| compound | space group | case | expt. | theory | remark | result |
|---|---|---|---|---|---|---|
| La6Bi3AsTe2 | C2/m | - | - | r2SCAN+rVV10 | - | NN La–As separation 3.10 Å; NN La–Bi separation 3.22 Å; NN La–Te separation 3.26 Å |
| VTaLaGe₂ | I-4m2, #119 | - | - | r2SCAN | - | DOS(EF) (with SOC) 0.45 per eV per atom |
| Zn₃Hg₃Se₂S₂Te₂ | Cm, #8 | - | - | PET-OMat-S (machine-learned potential) | - | V/N 27.8 Å³/atom |
| Ga₂InMg | P4/mmm, #123 | - | - | r2SCAN | - | K0 53 GPa |
| GaYBa₂Te₅ | Cmc2₁, #36 | - | - | r2SCAN + spin-orbit coupling | The undoped crystal's own electrons and holes change the coefficient by 10 μV/K or more up to 10¹⁸ per cm³ at 600 K and up to 10¹⁹ at 900 K, and the second set's often at heavier doping and lower temperature too. Those values, of which some even have their sign reversed, hang on the gap, and on giving electrons and holes the same relaxation time. r2SCAN usually makes a gap too narrow. HSE06 gives these bands a gap of 0.82 eV | Seebeck coefficient S of the undoped material at room temperature -331 uV/K; Seebeck coefficient S of the undoped material at 600 K -215 uV/K; Seebeck coefficient S of the undoped material at 900 K -171 uV/K |
| Al₆Cu₃Ni | P3m1, #156 | - | - | r2SCAN | - | NN Ni–Al separation 2.39 Å; NN Cu–Al separation 2.42 Å |
| ordered Cd₀.₇₅Zn₀.₂₅O | Cmmm, #65 | - | - | r2SCAN | - | V/N 12.4 Å³/atom |
| SnO (001) covered by TiAl₃ (001) | - | - | - | r2SCAN+rVV10 | this method failed a lab check: work of separation | work of separation 1.63 J/m² |
| PdMoGeSi | Pmn2₁, #31 | - | - | HSE06 | - | lowest zone-center optical phonon frequency (negative if imaginary) 104.4 cm⁻¹ |
| KNd(SO4)2 | P-1 | - | - | r2SCAN | - | K0 40 GPa |
| Cu2HgSnTe2S2 | Fmm2 | - | - | r2SCAN+rVV10 | - | λ at the reflectance dip 670 nm; reflectance at the dip minimum 30 % |
| C₁₆H₁₀N₄ | C2, #5 | - | - | r2SCAN+rVV10 | - | E_hull 223 meV per atom; cohesive energy of the solid 5.47 eV/atom; crystal density 1.55 g/cm³ |
| In₄Ag₄La₃ | Immm, #71 | - | - | r2SCAN | - | DOS(EF) 0.67 per eV per atom |
| MgLa₃N | Pmmm, #47 | - | - | r2SCAN+rVV10 | - | magnitude of CQ(N) 0.535 MHz; frequency of the uppermost N NQR line 0.516 MHz |
| CoCaTeO₆ | C2, #5 | - | - | r2SCAN+U shifted to the HSE06 gap | - | principal index of refraction at λ = 589 nm with vibration direction 17° from c 2.06; real part of the refractive index at 589 nm with the electric field 18° off the a axis 2.30; refractive index along the b axis at 589 nm 2.38 |
| TiPdPtZn | I-4m2 | - | - | r2SCAN | - | λ at the reflectance dip 430 nm; reflectance at the dip minimum 46 % |
| 4H-Au | - | starting from the P63/mmc structure | Au (phase not stated): band gap = 0 eV (a metal, no gap) | r2SCAN | - | theoretical band-gap energy 0.00 eV |
| GaSb (110)/CaO (100) stack | - | - | - | r2SCAN+rVV10 with HSE06 band edges | - | valence band lineup (film measured from the substrate) 2.24 eV; conduction band lineup (film measured from the substrate) -2.45 eV |
| GdMgAg | P-62m | - | - | r2SCAN | - | Gd 5d contribution to N(EF) in states per eV per Gd atom 1.13; Gd 4f contribution to N(EF) in states per eV per Gd atom 0.046; Ag 4d contribution to N(EF) in states per eV per Ag atom 0.042 |
| C14H14MnN2O5S2 | C2/c | - | - | r2SCAN+rVV10 | - | spin splitting between the valence band edges 1.55 eV; energy of the other spin channel's band edge above the conduction band minimum 0.10 eV |
| TiSc₄O₈ | Cm, #8 | - | - | r2SCAN | - | magnetization M 0.00 μ_B/atom |
| Ag₄PdLa | F-43m, #216 | - | - | r2SCAN | - | R at λ = 450 nm 56 %; R at λ = 550 nm 51 %; R at λ = 633 nm 55 %; R at λ = 650 nm 59 % |
| GdAsS | Pnma, #62 | - | - | r2SCAN | - | DOS(EF) 0.002 per eV per atom |
| Be₃Sc₂C₃ | P6₃/mmc, #194 | - | - | r2SCAN | - | K0 177 GPa |